Lu2InSn3O6 (C2/m), -3% biaxial strain in the (010) plane, other dimensions held by SevenNet-l3i5 (machine-learned potential) -> lowest zone-center optical phonon frequency (negative if imaginary) 38.87 1/cm
Ag2 Ba1 Ge1 S4 (I-42m) by HSE06 -> magnetization M 0.0 Bohr magnetons per atom
Hg3(SeO4)(TeO3)2 (P21) by r²SCAN+rVV10 -> second-order elastic constant C44 18.9 GPa, second-order elastic constant C55 16.2 GPa, second-order elastic constant C66 17.7 GPa, second-order elastic constant C15 -4.5 GPa, second-order elastic constant C25 -5.9 GPa, second-order elastic constant C35 -1.8 GPa
potassium lanthanum samarium telluride (K3La2SmTe6) (C2/m) by HSE06 (remark: 4f levels left out) -> computed E_g (direct) 2.53 eV, computed E_g (with SOC) 1.85 eV, computed minimum direct band gap with spin-orbit coupling 2.41 eV
Ca2Ni2Ga intermetallic (C2/c) by r2SCAN -> reflectance at 450 nm 50 %, reflectance at 550 nm 58 %, reflectance at 633 nm 60 %, reflectance at 650 nm 60 %
Ba3GeO (Pnma) by r2SCAN -> ΔH_f -1.5 eV/atom
ordered In0.5Al0.5N (Pna2_1), magnesium-for-indium substitution, μ_i fixed by the host's decomposition phases by r²SCAN with HSE06 band edges (remark: further charges may be stable) -> formation energy ΔE_f with the Fermi level at the center of the bandgap 1.00 eV
ordered Cd0.5Hg0.5Be2S3 (P3m1) by r²SCANh -> average volume per atom 18 Å3/atom
Zr3Pt intermetallic (Cmcm) by HSE06 -> density of states within about 0.2 eV of the Fermi energy 0.797 states/eV per atom, Hill shear modulus 36.15 GPa, modulus of elasticity (Hill average) 98.11 GPa, Poisson's ratio (Voigt–Reuss–Hill average) 0.357, longitudinal wave velocity of the polycrystalline aggregate 4.220 km s⁻¹, transverse acoustic velocity v_T in polycrystalline form 1.989 km s⁻¹
PbZn3SSe3 (Pmm2) by LDA -> computed band-gap energy 0.5 eV
Br1 O1 Tl1 (Pmmn) by HSE06 -> computed E_g (direct) 1.76 eV, computed E_g (with SOC) 1.52 eV, computed minimum direct band gap with spin-orbit coupling 1.67 eV
P63/mmc LiO(11-20) on Pm-3m SrTiO3(110) by r²SCAN+rVV10 -> interfacial work of separation 1.70 J m⁻², minimum interfacial distance 1.75 angstrom, interfacial dipole shift -1.17 eV
half-Heusler TaCoSn (F-43m) by r²SCAN+rVV10 -> average volume per atom 17 Å3/atom
CdCrO4 (Cmcm), (010) surface, no spin by r2SCAN -> surface energy σ 0.5 J m⁻²
fluckite CaMn(HAsO4)2·2H2O by r²SCAN+U+rVV10 -> second-order elastic constant C45 -1.5 GPa, second-order elastic constant C46 0.6 GPa, second-order elastic constant C56 1.7 GPa
hafnium zirconium nitride (Hf4ZrN6) (Cmcm) by r2SCAN -> total DOS at the Fermi energy calculated with SOC 0.23 per eV per atom, cohesive energy with SOC 7.19 eV/atom